{"formula": "Ba₂La₄CuPtO₁₀", "sg": "Cmmm, no. 65", "xc": "derived from displacements and Berry phases for the dielectric response (r²SCAN+U)", "lowest IR-active phonon frequency [cm⁻¹]": 75}